First-principles data

1. Co5GaC2 [Immm]: PBEsol+DMFT (remark: not the ground state) largest long-lived d-shell local moment in the paramagnetic state 0.460 μ_B, max. instantaneous d moment 1.518 μ_B, quasiparticle mass renormalization 1.542
2. intermetallic Pd4NiCuSn2 [Pmmm, no. 47], substitutional platinum on the palladium site (Pt_Pd) (site 1 of 3), 25% Pt: PBEsol+DMFT largest long-lived d-shell local moment in the paramagnetic state 0.063 μ_B, max. instantaneous d moment 0.980 μ_B
3. tungsten niobium germanide (WNbGe2) [P-6m2, no. 187]: PBEsol+DMFT largest long-lived d-shell local moment in the paramagnetic state 0.106 μ_B, max. instantaneous d moment 1.744 μ_B, quasiparticle mass renormalization 1.052
4. Na2H2Ni3P2O10 [P-1, no. 2], substitutional arsenic on the oxygen site (As_O) (site 3 of 4), 1 in 20: PBEsol+DMFT largest long-lived d-shell local moment in the paramagnetic state 1.881 μ_B, max. instantaneous d moment 1.912 μ_B
5. silver copper gallium sulfide (AgCu2GaS4) [Pmn2_1, no. 31], -3% uniaxial strain along [001]: PBEsol+DMFT largest long-lived d-shell local moment in the paramagnetic state 0.031 μ_B, max. instantaneous d moment 0.467 μ_B, quasiparticle mass renormalization 1.016
6. Hf2NbS3Te3 [P3m1, no. 156]: PBEsol+DMFT largest long-lived d-shell local moment in the paramagnetic state 0.359 μ_B, max. instantaneous d moment 1.765 μ_B, quasiparticle mass renormalization 1.175
7. intermetallic FeCoGa [I4mm, no. 107], neutral iron vacancy (V_Fe), 27-atom cell: PBEsol+DMFT largest long-lived d-shell local moment in the paramagnetic state 1.776 μ_B, max. instantaneous d moment 2.305 μ_B
8. silver nickel telluride (AgNiTe2) [R-3m, no. 166], substitutional magnesium on the silver site (Mg_Ag), 1 in 7: PBEsol+DMFT largest long-lived d-shell local moment in the paramagnetic state 0.167 μ_B, max. instantaneous d moment 1.014 μ_B
9. manganese rhodium boride (Mn2RhB2) [Cmmm, no. 65], +4.5% shear strain between [010] and [001]: PBEsol+DMFT largest long-lived d-shell local moment in the paramagnetic state 2.354 μ_B, max. instantaneous d moment 2.875 μ_B
10. CdCoC4N4Se4 [I-4, no. 82]: PBEsol+DMFT largest long-lived d-shell local moment in the paramagnetic state 2.693 μ_B, max. instantaneous d moment 2.769 μ_B
11. MgFe6Ge4 [R-3m], (10-11) surface, 8.4 Å film: PBEsol+DMFT largest long-lived d-shell local moment in the paramagnetic state 1.471 μ_B, max. instantaneous d moment 2.197 μ_B, quasiparticle mass renormalization 2.735
12. TiVZn4 [P4/mmm], (110) surface, 5.8 Å film: PBEsol+DMFT largest long-lived d-shell local moment in the paramagnetic state 0.930 μ_B, max. instantaneous d moment 2.253 μ_B, quasiparticle mass renormalization 1.625
13. beryllium vanadium oxide (BeV2O6) [C2, no. 5]: PBEsol+DMFT largest long-lived d-shell local moment in the paramagnetic state 0.000 μ_B, max. instantaneous d moment 1.464 μ_B
14. intermetallic MoPt4 [I4/m, no. 87]: PBEsol+DMFT largest long-lived d-shell local moment in the paramagnetic state 0.119 μ_B, max. instantaneous d moment 1.801 μ_B, quasiparticle mass renormalization 1.039
15. ZrCo2P2 [P-3m1], at 3 GPa: PBEsol+DMFT largest long-lived d-shell local moment in the paramagnetic state 0.146 μ_B, max. instantaneous d moment 1.378 μ_B, quasiparticle mass renormalization 1.226
16. intermetallic Mn2NiAl3 [P4/mmm, no. 123]: PBEsol+DMFT largest long-lived d-shell local moment in the paramagnetic state 2.194 μ_B, max. instantaneous d moment 2.715 μ_B
17. manganese aluminum (MnAl) [Pm-3m, no. 221], substitutional titanium on the manganese site (Ti_Mn), 1 in 16: PBEsol+DMFT largest long-lived d-shell local moment in the paramagnetic state 2.640 μ_B, max. instantaneous d moment 3.007 μ_B
18. intermetallic Co2Cu5Al [R-3m, no. 166], +0.75% uniaxial strain along [0001]: PBEsol+DMFT largest long-lived d-shell local moment in the paramagnetic state 0.967 μ_B, max. instantaneous d moment 1.645 μ_B, quasiparticle mass renormalization 2.570
19. intermetallic RhCo2Ni [Pmm2, no. 25], +1.5% biaxial strain in the (001) plane: PBEsol+DMFT largest long-lived d-shell local moment in the paramagnetic state 0.971 μ_B, max. instantaneous d moment 1.694 μ_B, quasiparticle mass renormalization 2.285
20. intermetallic YPtMn [Pmma, no. 51]: PBEsol+DMFT (remark: not the ground state) largest long-lived d-shell local moment in the paramagnetic state 2.041 μ_B, max. instantaneous d moment 2.724 μ_B
21. nickel aluminum arsenide (Ni5AlAs) [P4/mmm, no. 123]: PBEsol+DMFT largest long-lived d-shell local moment in the paramagnetic state 0.036 μ_B, max. instantaneous d moment 0.990 μ_B, quasiparticle mass renormalization 1.341
22. lanthanum nickel phosphide (LaNi2P2) [I4/mmm, no. 139], at 5 GPa: PBEsol+DMFT largest long-lived d-shell local moment in the paramagnetic state 0.033 μ_B, max. instantaneous d moment 0.977 μ_B, quasiparticle mass renormalization 1.167
23. YFeCd5 [P4/mmm], +1.6% biaxial strain in the (110) plane, other dimensions held: PBEsol+DMFT (remark: not the ground state) largest long-lived d-shell local moment in the paramagnetic state 2.227 μ_B, max. instantaneous d moment 2.435 μ_B
24. Ti4C3S [P63/mmc], F substituting for C (site 2 of 2), 16.7% F: PBEsol+DMFT largest long-lived d-shell local moment in the paramagnetic state 0.469 μ_B, max. instantaneous d moment 1.665 μ_B
25. scandium iron carbide (Sc2FeC2) [C2/m, no. 12]: PBEsol+DMFT largest long-lived d-shell local moment in the paramagnetic state 0.522 μ_B, max. instantaneous d moment 1.789 μ_B
26. intermetallic NbCu7 [Fm-3m, no. 225]: PBEsol+DMFT largest long-lived d-shell local moment in the paramagnetic state 1.074 μ_B, max. instantaneous d moment 2.032 μ_B
27. B2 NiTi: PBEsol+DMFT largest long-lived d-shell local moment in the paramagnetic state 0.209 μ_B, max. instantaneous d moment 1.651 μ_B, quasiparticle mass renormalization 1.302
28. intermetallic TiFe2Ga [Fm-3m, no. 225]: PBEsol+DMFT largest long-lived d-shell local moment in the paramagnetic state 0.583 μ_B, max. instantaneous d moment 1.849 μ_B, quasiparticle mass renormalization 1.712
29. intermetallic Cr2MoZn12 [I4/m, no. 87], on the lattice of Cr2MoAu12: PBEsol+DMFT largest long-lived d-shell local moment in the paramagnetic state 4.008 μ_B, max. instantaneous d moment 4.123 μ_B
30. intermetallic Ti3FePdNi3 [P4mm, no. 99], on the lattice of Mn3FePdNi3: PBEsol+DMFT largest long-lived d-shell local moment in the paramagnetic state 2.465 μ_B, max. instantaneous d moment 2.692 μ_B
31. B35 iron monogermanide: PBEsol+DMFT largest long-lived d-shell local moment in the paramagnetic state 1.044 μ_B, max. instantaneous d moment 1.928 μ_B, quasiparticle mass renormalization 2.619
32. hafnium titanium nickel germanide (HfTiNi2Ge4) [P4mm, no. 99]: PBEsol+DMFT largest long-lived d-shell local moment in the paramagnetic state 0.163 μ_B, max. instantaneous d moment 1.625 μ_B